[DFT-r2SCAN] AuBi₂K₄Rb (R-3m): volume of the conventional unit cell (hexagonal axes, Z = 3) = 943.0 Å³
[DFT-r2SCAN] Ca₂O₉SrTe₃ (P2₁): volume of the conventional unit cell (Z = 2) = 532.2 Å³, volume per atom = 17.74 Å³
[PET-OMat-S (machine-learned potential)] RuIr4Si5 (Cmmm): volume of the conventional unit cell (Z = 2) = 266.3 Å³, volume per atom = 13.31 Å³
[DFT (LDA)] barium manganese arsenide (I4/mmm): volume of the conventional unit cell = 197.3 Å³, number of atoms in the cell = 10
[DFT (LDA)] AgCl₁₂Ta₂ (P-1): volume of the conventional unit cell (Z = 1) = 336.2 Å³
[r²SCAN+rVV10] Be₃HgO₄ (Pmn2₁): volume of the conventional unit cell = 306.6 Å³, number of atoms in the cell = 32, volume per atom = 9.580 Å³
[DFT-PBE] ditantalum boride (I4/mcm): volume of the conventional unit cell (12 atoms) = 164.8 Å³, volume per atom = 13.73 Å³
[r²SCAN+D4] Cl₂H₇O₅P₃ (P1): volume of the conventional unit cell (Z = 1) = 231.7 Å³
[SevenNet-l3i5+D3(BJ) (machine-learned potential)] AlInN₅Sc₃ (Cm): volume of the conventional unit cell = 219.7 Å³, number of atoms in the cell = 20
[DFT-r2SCAN] Cs₂F₆LiRh (P-3m1): volume of the conventional unit cell = 171.1 Å³, number of atoms in the cell = 10
[DFT-PBE] gallium monophosphide: volume of the conventional unit cell = 167.9 Å³, number of formula units Z = 4
[r²SCAN+rVV10] gallium monosulfide (Fmm2): volume of the conventional unit cell (16 atoms) = 349.1 Å³, volume per atom = 21.82 Å³
[DFT-r2SCAN] NaSe₂Ta (P-6m2): volume of the conventional unit cell (Z = 1) = 81.27 Å³
[vdW-DF2] CuSbTi (I4/mmm): volume of the conventional unit cell (12 atoms) = 231.6 Å³
[SevenNet-l3i5 (machine-learned potential)] BaRu2O6 (Pbam): volume of the conventional unit cell = 239.4 Å³, number of formula units Z = 2
[BEEF-vdW] AlZr (P4/mmm): volume of the conventional unit cell = 38.65 Å³, number of formula units Z = 1
[DFT-PBE] Al₂N₄ScY (P4mm): volume of the conventional unit cell (Z = 1) = 89.53 Å³
[DFT-r2SCAN] Al₂IrNa (Fm-3m): volume of the conventional unit cell (16 atoms) = 240.8 Å³
[r²SCAN+U+rVV10] B₂CoF₂O₃ (R32): volume of the conventional unit cell (hexagonal axes) = 226.3 Å³, number of formula units Z = 3
[PET-OMat-S (machine-learned potential)] Al₃InN₄ (P-43m): volume of the conventional unit cell (8 atoms) = 94.76 Å³
[DFT (LDA)] BaH₄P₄Sr₃ (Imm2): volume of the conventional unit cell (24 atoms) = 513.0 Å³
[PET-OMAD-S (machine-learned potential)] lithium metaplumbate (C2/c): volume of the conventional unit cell (Z = 4) = 304.1 Å³
[r²SCAN+rVV10] AlCuGeTe₄ (I-4): volume of the conventional unit cell (Z = 2) = 407.3 Å³
[MACE-MPA-0 (machine-learned potential)] LaCoO3 (P4/mbm): volume of the conventional unit cell = 118.5 Å³, number of atoms in the cell = 10